DFT results

compound & space group & functional & result \\
\hline
MnNi3Ga & C2/c & DFT (r2SCAN) & modulus of rigidity (G) 60 GPa; E-modulus 163 GPa \\
HgRb$_2$P & R$\bar{3}$m, no. 166 & r²SCAN+rVV10 & modulus of rigidity (G) 9 GPa; E-modulus 23 GPa \\
Pd7GeSb2 & I4/mmm & DFT (r2SCAN) & modulus of rigidity (G) 48.1 GPa; E-modulus 130 GPa; transverse contraction ratio 0.35; calculated density 10.1 g/cm3; bulk modulus of elasticity 146 GPa; A$_U$ 1.1 \\
Mo$_3$N$_2$ & R$\bar{3}$m, no. 166 & DFT (r2SCAN) & modulus of rigidity (G) 154 GPa; E-modulus 401 GPa \\
Sr$_2$IrO$_4$ (distrontium iridium tetroxide) & I4/mmm, no. 139 & DFT (r2SCAN) & modulus of rigidity (G) 68 GPa; E-modulus 177 GPa \\
Th$_2$N$_2$ClF & R$\bar{3}$m, no. 166 & r²SCAN+rVV10 & modulus of rigidity (G) 34 GPa; E-modulus 89 GPa \\
Cd$_4$SeS$_3$ & Pmn2$_1$, no. 31 & DFT (r2SCAN) & modulus of rigidity (G) 16 GPa; E-modulus 45 GPa \\
β-Al$_9$Mn$_3$Si & - & DFT (r2SCAN) & modulus of rigidity (G) 80.7 GPa; E-modulus 197 GPa; transverse contraction ratio 0.22; calculated density 3.90 g/cm3; bulk modulus of elasticity 116 GPa; A$_U$ 0.03 \\
FeTiAs & P$\bar{6}$2m, no. 189 & DFT (r2SCAN) & modulus of rigidity (G) 87 GPa; E-modulus 220 GPa \\
LaMgZn10 & Pmmm & DFT (r2SCAN) & modulus of rigidity (G) 41.8 GPa; E-modulus 107 GPa; transverse contraction ratio 0.27; calculated density 6.67 g/cm3; bulk modulus of elasticity 78.5 GPa; A$_U$ 0.71 \\
Cu$_2$Pt & I4$_1$/amd, no. 141 & DFT (r2SCAN) & modulus of rigidity (G) 60.8 GPa; E-modulus 165 GPa; transverse contraction ratio 0.36; calculated density 13.9 g/cm3; bulk modulus of elasticity 198 GPa; A$_U$ 1.9 \\
SnCoHo & Pnma, no. 62 & DFT (r2SCAN) & modulus of rigidity (G) 51 GPa; E-modulus 127 GPa \\
Cu2Si2AsP3 & C2 & DFT (r2SCAN) & modulus of rigidity (G) 23.9 GPa; E-modulus 66.3 GPa; transverse contraction ratio 0.38; calculated density 3.99 g/cm3; bulk modulus of elasticity 92.9 GPa; A$_U$ 3.0 \\
NaLa2TaO6 & P21/c & DFT (r2SCAN) & modulus of rigidity (G) 56 GPa; E-modulus 143 GPa \\
AuPtRhTi & I$\bar{4}$m2, no. 119 & DFT (r2SCAN) & modulus of rigidity (G) 75.4 GPa; E-modulus 203 GPa; transverse contraction ratio 0.35; calculated density 14.8 g/cm3; bulk modulus of elasticity 222 GPa; A$_U$ 2.4 \\
TaCu$_2$SmSr$_2$O$_8$ & P4/mmm, no. 123 & DFT (r2SCAN) & modulus of rigidity (G) 80.5 GPa; E-modulus 205 GPa; transverse contraction ratio 0.27; calculated density 7.14 g/cm3; bulk modulus of elasticity 143 GPa; A$_U$ 0.85 \\